DFT-PBEsol run on La2Ag3NiAl2 (P3m1) finished: unit cell volume = 168.8 Å³, number of formula units Z = 1, volume per atom = 21.10 Å³
DFT-PBEsol run on hcp Hf (P63/mmc) finished: unit cell volume = 43.24 Å³, number of atoms in the cell = 2, volume per atom = 21.62 Å³
MACE-MPA-0 (machine-learned potential) run on Sc3Zr3MnBi2 (P-62m) finished: volume of the unit cell (Z = 1) = 207.8 Å³
DFT-PBE run on AlTaO4 (aluminium tantalate) (I4_1/a) finished: unit cell volume (24 atoms) = 236.1 Å³, volume per atom = 9.837 Å³
BEEF-vdW run on 2H-vanadium disulfide finished: volume of the conventional unit cell = 114.2 Å³, number of atoms in the cell = 6
PET-OMAD-S (machine-learned potential) run on Cd (cadmium metal) (I4/mmm) finished: volume of the conventional unit cell = 42.57 Å³, number of atoms in the cell = 2
r²SCAN+rVV10 run on BaAgBiSe3 (P2_1/m) finished: unit cell volume (12 atoms) = 343.1 Å³
DFT-PBEsol run on TiO2 (titania) (P6_222) finished: volume of the unit cell = 177.4 Å³, number of atoms in the cell = 9, volume per atom = 19.71 Å³
r²SCAN+rVV10 run on Sr4PdSe3 (Cmcm) finished: unit cell volume (Z = 4) = 950.7 Å³
hybrid DFT (HSE06) run on Rb2TlKH4 (Cmmm) finished: volume of the conventional unit cell = 387.8 Å³, number of formula units Z = 2
PBE+U run on NaLi3Mn4O8 (C2/m) finished: unit cell volume (32 atoms) = 316.2 Å³
DFT (r2SCAN) run on YPt4In (F-43m) finished: unit cell volume (24 atoms) = 437.0 Å³
DFT (r2SCAN) run on Pd5Sn7 (C2) finished: cell volume (24 atoms) = 512.6 Å³, volume per atom = 21.36 Å³
DFT-PBE run on Mg6Bi3Sb (Cm) finished: cell volume V (20 atoms) = 559.3 Å³, volume per atom = 27.97 Å³
r²SCAN+rVV10 run on TiRuBr6 (P-31m) finished: unit cell volume = 217.2 Å³, number of formula units Z = 1
DFT (LDA) run on CsCl (cesium chloride) (Pm-3m) finished: unit cell volume = 62.81 Å³, number of formula units Z = 1, volume per atom = 31.41 Å³
DFT-PBE run on Ga2AlAs3 (Imm2) finished: unit-cell volume (12 atoms) = 286.1 Å³
DFT (r2SCAN) run on full-Heusler Fe2MnSi finished: unit cell volume = 172.8 Å³, number of atoms in the cell = 16
DFT (r2SCAN) run on W4MoO12 (C2/m) finished: unit-cell volume = 396.4 Å³, number of formula units Z = 2
PBE+D3(BJ) run on MgZnO2 (Pmn2_1) finished: unit cell volume = 99.92 Å³, number of formula units Z = 2
r²SCAN+rVV10 run on TiOBr (titanium oxybromide) (Pmmn) finished: volume of the unit cell (6 atoms) = 107.2 Å³, volume per atom = 17.87 Å³
DFT (LDA) run on Mg2SeTe (I-42d) finished: cell volume V = 457.4 Å³, number of formula units Z = 4
DFT (r2SCAN) run on LiPdPtZn (F-43m) finished: cell volume V = 213.9 Å³, number of atoms in the cell = 16
DFT (LDA) run on LaAsO3 (R3m) (remark: doubtful: it relaxed to a cell whose proportions differ from the given one's by over 8%) finished: volume of the unit cell (hexagonal axes) = 283.4 Å³, number of formula units Z = 3, volume per atom = 18.90 Å³
r²SCAN+D4 run on HgPtO2 (P2_1/c) finished: volume of the unit cell (8 atoms) = 118.6 Å³, volume per atom = 14.82 Å³
DFT (r2SCAN) run on Nb2Pt2GeSi (Pmc21) finished: cell volume = 187.5 Å³, number of formula units Z = 2
PET-MAD-S 1.6 (machine-learned potential) run on rock-salt tantalum monocarbide (Fm-3m) finished: unit-cell volume = 88.81 Å³, number of atoms in the cell = 8, volume per atom = 11.10 Å³
DFT (r2SCAN) run on RuCo2Ga (Fm-3m) finished: unit cell volume (16 atoms) = 198.9 Å³
PET-MAD-S 1.6 (machine-learned potential) run on Li2Ca2Mg2O5 (P-3m1) finished: unit cell volume = 115.8 Å³, number of atoms in the cell = 11
DFT (r2SCAN) run on Pd2InAl (P4/mmm) finished: volume of the conventional unit cell = 63.32 Å³, number of atoms in the cell = 4
DFT-PBEsol run on CsCaCO3F (P-6m2) finished: cell volume (Z = 1) = 111.3 Å³
LAK run on Ni5Ge3 (C2/c) finished: unit-cell volume (Z = 4) = 406.8 Å³